First-principles data

## VCoCd2 in P4/mmm
MACE-MPA-0 (machine-learned potential) results
unit cell volume (4 atoms): 65.68 Å³

## TaRu7 intermetallic in Fm-3m
SevenNet-0 (machine-learned potential) results
unit-cell volume: 461.5 Å³
number of atoms in the cell: 32

## cobalt nickel silicide CoNi2Si6 in I4/mmm
PBE results
unit cell volume: 236.2 Å³
number of formula units Z: 2
volume per atom: 13.12 Å³

## Be2Hf intermetallic in P6/mmm
PBEsol results
unit cell volume: 38.51 Å³
number of atoms in the cell: 3

## potassium lithium lead oxide KLi3PbO4 in P-1
PBEsol results
conventional cell volume (18 atoms): 221.3 Å³
volume per atom: 12.29 Å³

## yttrium scandium indium nitride YScIn2N4 in I-4m2
PBEsol results
unit cell volume (Z = 2): 203.1 Å³

## mercury manganese selenide Hg4MnSe5 in R3m
r²SCAN+rVV10 results
unit cell volume (hexagonal axes): 1685 Å³
number of atoms in the cell: 60

## lutetium tantalum niobium oxide Lu2TaNbO8 in C2
PBEsol results
unit cell volume: 281.7 Å³
number of formula units Z: 2

## titanium tantalum silicide Ti3TaSi8 in Cm
PET-MAD-S 1.6 (machine-learned potential) results
unit cell volume: 341.1 Å³
number of atoms in the cell: 24

## ytterbium chloride Yb8Cl17 in C2/c
r2SCAN results
cell volume V (100 atoms): 2447 Å³
volume per atom: 24.47 Å³

## aluminium diboride in P6/mmm
AM05 results
unit cell volume: 25.31 Å³
number of atoms in the cell: 3

## lithium magnesium indium oxide LiMg6InO8 in Fm-3m
r²SCANh results
volume of the unit cell: 613.8 Å³
number of atoms in the cell: 64
volume per atom: 9.590 Å³

## B2Ir2O in I4/mmm
PBE results
cell volume V: 140.4 Å³
number of atoms in the cell: 10

## lanthanum nickel germanide La2Ni3Ge5 in Ibam
PBE results
cell volume V (40 atoms): 716.4 Å³

## Y6Ag3Al in P21/m
r2SCAN results
volume of the conventional unit cell (Z = 2): 520.4 Å³
volume per atom: 26.02 Å³

## Fe11Co3Ir2 intermetallic in Pm-3m
r2SCAN results
volume of the unit cell (Z = 1): 193.4 Å³

## magnesium metastannate in R32
SevenNet-l3i5 (machine-learned potential) results
volume of the unit cell (hexagonal axes): 351.5 Å³
number of formula units Z: 6

## BaScMg2In2 in P-3m1
LAK results
unit cell volume: 179.9 Å³
number of formula units Z: 1

## magnesium lutetium nickel phosphide MgLuNi2P2 in P-3m1
LDA results
conventional cell volume: 86.60 Å³
number of formula units Z: 1

## B2LuO6Sc in R-3
r2SCAN results
cell volume (hexagonal axes, Z = 3): 318.7 Å³

## iron tin fluoride FeSnF6 in R-3
PBEsol results
unit-cell volume (hexagonal axes): 341.9 Å³
number of atoms in the cell: 24

## GeS4SeZr2 in P3m1
HSE06 results
volume of the unit cell: 213.7 Å³
number of atoms in the cell: 8
volume per atom: 26.71 Å³

## MgCo4Zn intermetallic in F-43m
r2SCAN results
conventional cell volume: 304.6 Å³
number of formula units Z: 4

## AmN2O2Si2 in P1
r2SCAN results
volume of the unit cell: 363.4 Å³
number of formula units Z: 4
volume per atom: 12.98 Å³